We ran r2SCAN with HSE06's shift on ZnO–Ga2O3–SnO2 glass (76.1 mol% ZnO, 8.7 mol% Ga2O3, 15.2 mol% SnO2) (remark: a learned potential made the glass) and found that its refractive index at 633 nm is 2.030. We ran r2SCAN with HSE06's shift on B60C40 glass (mass density 1.971 g cm⁻³) (remark: a learned potential made the glass; this method failed a lab check: refractive index) and found that its refractive index at 633 nm is 2.885.